Computed values

Rh₃V (No. 166) | MACE-MPA-0 (machine-learned potential) | volume of the conventional unit cell (hexagonal axes) 167.2 Å³ | number of atoms in the cell 12
GeSb₂Te₄ (No. 160) | LDA | cell volume (hexagonal axes, Z = 3) 624.9 Å³
Ge₂Mn₃NiO₈ (No. 74) | PBE+U | unit cell volume 643.4 Å³ | number of formula units Z 4
double perovskite Ca₂LuNbO₆ | PBE | unit cell volume 261.4 Å³ | number of atoms in the cell 20
ordered Hg₀.₂₅Mg₀.₇₅S₀.₅Te₀.₅ (No. 8) | PET-OMat-S (machine-learned potential) | conventional cell volume 464.0 Å³ | number of atoms in the cell 16 | volume per atom 29.00 Å³
BrH₃LiN (No. 31) | r2SCAN+rVV10 | cell volume (Z = 2) 166.3 Å³
grossular (Al₂Ca₃O₁₂Si₃) | optB88-vdW | cell volume (160 atoms) 1686 Å³
CsCl-type CaHg (No. 221) | PBE+D3 | unit-cell volume (Z = 1) 52.96 Å³
Bi₂CaO₉Ta₂ (No. 139) | SevenNet-l3i5 (machine-learned potential) | cell volume (28 atoms) 384.4 Å³ | volume per atom 13.73 Å³
C₂CdHf₃ (No. 194) | PET-OMAD-S (machine-learned potential) | unit cell volume (Z = 2) 186.6 Å³
ScZrBi (I4/mmm) | HSE06 | volume of the unit cell 288.8 Å³ | number of atoms in the cell 12
AsIn₃P₂ (No. 9) | PBEsol | volume of the unit cell 630.6 Å³ | number of formula units Z 4
Cl₃CrK (No. 140) | r2SCAN+U | unit-cell volume 496.2 Å³ | number of atoms in the cell 20 | volume per atom 24.81 Å³
NiSc (No. 221) | PET-OMAD-S (machine-learned potential) | unit cell volume 30.40 Å³ | number of atoms in the cell 2 | volume per atom 15.20 Å³
C₅Ta₆ (No. 12) | PBEsol | cell volume V (22 atoms) 259.4 Å³ | volume per atom 11.79 Å³
ScTe (No. 187) | r2SCAN | cell volume (Z = 1) 51.32 Å³ | volume per atom 25.66 Å³
Br₂Cl₄Rb₂Zr (No. 87) | r2SCAN | unit cell volume 568.0 Å³ | number of formula units Z 2
MoO₂Sn (No. 12) | r2SCANh | unit cell volume (8 atoms) 116.8 Å³
C₁₁O₂₀S₂ (No. 7) | r2SCAN+rVV10 | unit cell volume (66 atoms) 985.4 Å³
BaMgSr (No. 74) | vdW-DF2 | cell volume V (Z = 4) 556.4 Å³ | volume per atom 46.37 Å³
ZnAuGe2 (Pmn21) | PBE | unit cell volume 151.0 Å³ | number of formula units Z 2
Ni2HfGe2 (I4/mmm) | r2SCAN+rVV10 | cell volume V 143.1 Å³ | number of formula units Z 2
GaGeLa₂Sn₂ (No. 187) | MS1 | volume of the conventional unit cell (Z = 1) 158.4 Å³
Cd₄MgSe₅ (No. 160) | PET-OMAD-S (machine-learned potential) | volume of the unit cell (hexagonal axes) 832.4 Å³ | number of formula units Z 3